Computed values

crystal	functional	remark	Allen-Feldman thermal conductivity at 300 K [W m-1 K-1]	thermal diffusivity (300 K) [mm²/s]
amorphous Zr44Ge37Hf19 oxide	r2SCAN+rVV10	a learned potential made the glass; this method failed its lab check; its conductivities tend to be low	0.813	0.342
amorphous Nb51Ta17Ti12Te20 oxide	r2SCAN+rVV10	a learned potential made the glass; this method failed its lab check; its conductivities tend to be low	0.708	0.328
amorphous Ge44Sb14Se29Te13	r2SCAN+rVV10	a learned potential made the glass; this method failed its lab check; its conductivities tend to be low	0.181	0.129
non-crystalline SiN (atomic ratio Si:N = 66:34, mass density 2.551 g cm⁻³)	r2SCAN+rVV10	a learned potential made the glass; this method failed its lab check; its conductivities tend to be low	0.899	0.493